Calculated properties

crystal  space group  method  remark  harmonic average of the effective mass of holes over crystal directions [m₀]
TiSnS₂Te₂  C2, no. 5  PBEsol  doubtful  0.824